1. GaWRu2 in Fm-3m: DFT (r2SCAN) E above hull 83 meV/atom, cohesion energy 6.00 eV atom⁻¹, DOS at EF 0.96 per eV per atom, band-structure Sommerfeld coefficient γ_band 9.00 mJ/(mol K²), density 13.31 g/cm³, E_form (SOC) -0.150 eV atom⁻¹
2. Nb2ZrN in P4/nmm: PBEsol+DMFT Sommerfeld coefficient 5.608 mJ/(mol K²)
3. ZrAuIn in F-43m: DFT (r2SCAN) S_vib at 50 K 12.9 J/(mol K), S_vib at 100 K 41.4 J/(mol K), S_vib at 200 K 84.9 J/(mol K), S_vib at 298 K 112.8 J/(mol K), S_vib at 600 K 164.1 J/(mol K), S_vib at 1000 K 202.2 J/(mol K)
4. NiScNSe in P4/mmm: PBEsol+DMFT Sommerfeld coefficient 4.816 mJ/(mol K²)
5. Au3Sr2 in Immm: DFT (r2SCAN) E above hull 35 meV/atom, cohesion energy 3.54 eV atom⁻¹, DOS at EF 0.41 per eV per atom, band-structure Sommerfeld coefficient γ_band 4.80 mJ/(mol K²), density 9.73 g/cm³, E_form (SOC) -0.764 eV atom⁻¹
6. InMnNb6 in Pm-3: PBEsol+DMFT Sommerfeld coefficient 16.440 mJ/(mol K²)
7. D03 WTa3 in Fm-3m: DFT (r2SCAN) E above hull 24 meV/atom, cohesion energy 8.00 eV atom⁻¹, DOS at EF 0.98 per eV per atom, band-structure Sommerfeld coefficient γ_band 9.20 mJ/(mol K²), density 17.36 g/cm³, E_form (SOC) -0.037 eV atom⁻¹
8. Rh3Te2 in Cmcm: DFT (r2SCAN) heat capacity at constant volume (50 K) 47.5 J/(mol K), heat capacity at constant volume (100 K) 92.0 J/(mol K), heat capacity at constant volume (200 K) 115.0 J/(mol K), heat capacity at constant volume (298 K) 120.0 J/(mol K), heat capacity at constant volume (600 K) 123.5 J/(mol K), heat capacity at constant volume (1000 K) 124.5 J/(mol K)
9. SnZn2Ca6 in Immm: DFT (r2SCAN) E above hull 26 meV/atom, cohesion energy 2.42 eV atom⁻¹, DOS at EF 0.51 per eV per atom, band-structure Sommerfeld coefficient γ_band 10.71 mJ/(mol K²), density 2.94 g/cm³, E_form (SOC) -0.344 eV atom⁻¹
10. FeMn3O8 in P63mc: r2SCAN+U S_vib at 50 K 5 J/(mol K), S_vib at 100 K 25 J/(mol K), S_vib at 200 K 94 J/(mol K), S_vib at 298 K 166 J/(mol K), S_vib at 600 K 337 J/(mol K), S_vib at 1000 K 481 J/(mol K)
11. Li2O2 in C2/m: a learned potential, quasi-harmonic to first order, at constant pressure, on a structure that the potential relaxed and DFT didn't molar heat capacity Cp at room temperature using a machine-learning force field 73.6 J/(mol K); vs measured: Li2O2 (P63/mmc): heat capacity = 70.6 J/(mol K) (298 K)
12. Fe2Sr3GeO9 in P-3m1: r2SCAN+U E above hull 34 meV/atom, DOS at EF 0.18 per eV per atom, band-structure Sommerfeld coefficient γ_band 6.5 mJ/(mol K²), density 5.77 g/cm³